- A15 Zr3Au [Pm-3n]: LDA cell volume (8 atoms) 158.1 Å³
- tetragonal ZrSe [P4/nmm]: SevenNet-l3i5 (machine-learned potential) cell volume (Z = 2) 85.69 Å³
- tetragonal ordered Ge$_{0.1}$Si$_{0.9}$ [I$\bar{4}$]: GFN1-xTB (tight binding) cell volume 444.5 Å³, number of atoms in the cell 20
- tetragonal Ru$_{8}$Pt [I4/mmm]: PBEsol cell volume (18 atoms) 243.6 Å³, volume per atom 13.54 Å³
- rhombohedral SnGe [R$\bar{3}$m]: PBE cell volume (hexagonal axes) 367.7 Å³, number of formula units Z 6, volume per atom 30.64 Å³
- cubic Si$_{3}$C$_{5}$ [P$\bar{4}$3m]: PBEsol cell volume (Z = 1) 73.35 Å³
- triclinic Sn$_{3}$K$_{2}$O$_{7}$ [P$\bar{1}$]: r²SCAN+rVV10 cell volume 381.6 Å³, number of atoms in the cell 24
- monoclinic GeSiO$_{4}$ [P2$_{1}$]: SevenNet-0+D3(BJ) (machine-learned potential) cell volume 182.6 Å³, number of formula units Z 2
- orthorhombic Pb$_{4}$RaS$_{5}$ [Immm]: r²SCAN+rVV10 cell volume (Z = 2) 561.6 Å³
- rhombohedral Ca$_{2}$AsI [R3m]: r²SCAN cell volume (hexagonal axes, Z = 3) 380.6 Å³, volume per atom 31.72 Å³
- tetragonal NiCuRu$_{2}$ [P4mm]: SCAN cell volume 48.45 Å³, number of formula units Z 1, volume per atom 12.11 Å³
- rhombohedral LaOF [R-3m]: PET-OMAD-S+D3(BJ) (machine-learned potential) cell volume (hexagonal axes, Z = 6) 288.6 Å³, volume per atom 16.03 Å³